First-principles data

compound  symmetry  system  theory  result
K₃Cd₂SbO₆  C2/m  -  r2SCAN shifted to the HSE06 gap  refractive index at 589 nm (perpendicular to the ab plane) 1.84; refractive index at 589 nm (along b) 1.92; refractive index at 589 nm (along a) 1.92
BaSrAg₂  Amm2  (001) surface plane, terminated by Sr over Ag and, on the other side, terminated by Ba over Ag  DFT-r2SCAN  mean surface energy 0.36 J/m²; mean tensile surface stress averaged over directions 0.5 N/m